Within r²SCAN, monoclinic Ce3ONSe2 [C2/m] is found to have an electron m* (∥ b) of 1.4 m_e, an electron effective mass at 17° from [101] of 2.8 m_e and an electron effective mass at 9° from [10−1] of 3.0 m_e. UOAt [P4/nmm] was studied in r2SCAN+rVV10, where its magnetic moment equals 1.00 Bohr magnetons per atom. Within r2SCAN+rVV10, a cubic gallium antimonide (110)/half-Heusler YNiSb(110) junction is found to have an ideal work of separation of 1.85 J/m2, a minimum interfacial distance of 2.64 angstrom and an interface dipole of 0.614 eV. a trigonal Cd2SeS(10-10) slab [P3m1] (CdS termination above CdSe, from the bulk band edges) was studied in r2SCAN+rVV10, where its surface ionization potential equals 6.01 eV. The (10-10) surface of HfCo6Ge6 [P6/mmm] (ending in HfCo2Ge2 over 2 Ge) was studied in r²SCAN, where its work function equals 4.50 eV. Within HSE, a half-Heusler NbRuSb(111) slab (Nb termination above Ru, from the bulk band edges) is found to have a surface ionization potential of 3.97 eV. Within r2SCAN+rVV10, orthorhombic CaLaAgTeSe2 [Cmcm] is found to have a formation energy relative to the convex hull of 122 meV per atom, a cohesive energy (E_coh) of 4.52 eV atom⁻¹, a density of 5.56 g/cm3 and a formation energy E_f calculated with spin–orbit coupling (SOC) of -1.600 eV atom⁻¹. Within r2SCAN+rVV10, a MAX-phase V2GaC(0001)/orthorhombic hafnium disilicide (010) junction is found to have an ideal work of separation of 5.32 J/m2, a minimum interfacial distance of 2.48 angstrom and a ΔΦ (V2GaC relative to HfSi2) of -0.575 eV.